First-principles data

| crystal | space group | functional | remark | result |
|---|---|---|---|---|
| VZn2 | I4/mmm | r2SCAN meta-GGA | - | unit cell volume (6 atoms) 83.10 Å³ |
| Mg4SrO5 | C2/m, no. 12 | r2SCAN meta-GGA | - | unit cell volume (Z = 2) 225.1 Å³; volume per atom 11.25 Å³ |
| zinc blende magnesium telluride | - | GGA-PBEsol | - | unit cell volume 266.9 Å³; number of formula units Z 4; volume per atom 33.37 Å³ |
| Ir2CuMg | Cmm2 | GGA-PBEsol | doubtful: it relaxed to a cell whose proportions differ from the given one's by over 8% | unit cell volume (Z = 2) 113.6 Å³; volume per atom 14.20 Å³ |
| GaCuLi2P2 | I-42d, no. 122 | r2SCAN+rVV10 | - | unit cell volume (Z = 4) 353.8 Å³; volume per atom 14.74 Å³ |
| BeSe (beryllium selenide) | P42/mnm, no. 136 | GFN1-xTB (tight binding) | - | unit cell volume 142.9 Å³; number of atoms in the cell 8 |
| MnV3Ta2 | P63/mmc, no. 194 | r2SCAN meta-GGA | - | unit cell volume (Z = 2) 173.3 Å³ |
| ThOSe (thorium oxyselenide) | P4/nmm, no. 129 | revTPSS | - | unit cell volume (Z = 2) 114.2 Å³ |
| Ta3MoC4 | Pm-3m | TM | - | unit cell volume (8 atoms) 86.80 Å³; volume per atom 10.85 Å³ |
| V2Ga3AgO10 | R-3m, no. 166 | r2SCAN+rVV10 | - | unit cell volume (hexagonal axes) 576.5 Å³; number of atoms in the cell 48; volume per atom 12.01 Å³ |
| ordered Sn0.25Ge0.75 | Pmm2, no. 25 | GGA-PBEsol | - | unit cell volume (8 atoms) 204.9 Å³ |
| GaAl2ZnLa | I4mm, no. 107 | PET-OMAD-S (machine-learned potential) | - | unit cell volume 193.0 Å³; number of formula units Z 2 |
| SrH2SnO2BrCl | Cm, no. 8 | r2SCAN meta-GGA | - | unit cell volume 293.8 Å³; number of atoms in the cell 16 |
| Pt8Rh2Mn | C2/m, no. 12 | r2SCAN meta-GGA | - | unit cell volume (Z = 2) 327.8 Å³ |
| CsCl-type CdDy | - | r2SCAN meta-GGA | - | unit cell volume (2 atoms) 51.56 Å³; volume per atom 25.78 Å³ |
| OsMnVZr | F-43m, no. 216 | GGA-PBE | - | unit cell volume (Z = 4) 238.3 Å³ |
| cubic double perovskite lead scandium tantalate | - | HSE06 hybrid DFT | - | unit cell volume (Z = 4) 537.4 Å³ |
| VHgAgO4 | Imma, no. 74 | r2SCAN meta-GGA | - | unit cell volume 403.8 Å³; number of formula units Z 4 |
| Zr6C3O2 | C2/m, no. 12 | r2SCAN meta-GGA | - | unit cell volume 303.2 Å³; number of formula units Z 2; volume per atom 13.78 Å³ |
| HfSiO4 (hafnium silicate) | P2, no. 3 | SevenNet-0+D3(BJ) (machine-learned potential) | - | unit cell volume (18 atoms) 296.5 Å³ |
| KH3FPO4 | P21/c, no. 14 | r2SCAN meta-GGA | - | unit cell volume (Z = 4) 470.8 Å³ |
| Mo2Nb2Ba3O12 | Ama2, no. 40 | GGA-PBEsol | - | unit cell volume (152 atoms) 2041 Å³ |
| In3ZnAg4Ba2 | P-4m2, no. 115 | r2SCAN meta-GGA | - | unit cell volume (10 atoms) 262.6 Å³; volume per atom 26.26 Å³ |
| CsAuF6 | R-3 | r2SCAN+rVV10+SOC | doubtful: this method may have relaxed the cell to another structure than the given one | unit cell volume (hexagonal axes, Z = 3) 423.9 Å³ |
| W5Mo2 | R-3m, no. 166 | HSE06 hybrid DFT | - | unit cell volume (hexagonal axes, Z = 3) 329.6 Å³ |
| MnNiF4 | P21/c, no. 14 | r2SCAN+U | - | unit cell volume 132.8 Å³; number of formula units Z 2 |
| NpTl2Cl6 | P21/c, no. 14 | r2SCAN+rVV10 | - | unit cell volume (18 atoms) 532.1 Å³ |
| PtHg | P4/mmm | r2SCAN meta-GGA | - | unit cell volume 35.18 Å³; number of formula units Z 1 |
| tetragonal Heusler SnRh2Fe | - | HSE06 hybrid DFT | not the ground state | unit cell volume 120.3 Å³; number of atoms in the cell 8; volume per atom 15.03 Å³ |
| Ti4GeSi7 | C2 | PET-OMat-S (machine-learned potential) | - | unit cell volume 345.6 Å³; number of formula units Z 2 |
| CuZrTi4 | P4/mmm, no. 123 | GGA-PBEsol | - | unit cell volume (6 atoms) 100.1 Å³; volume per atom 16.68 Å³ |
| Ti2CuNiAl10 | Pm | SevenNet-0 (machine-learned potential) | - | unit cell volume 219.2 Å³; number of atoms in the cell 14; volume per atom 15.65 Å³ |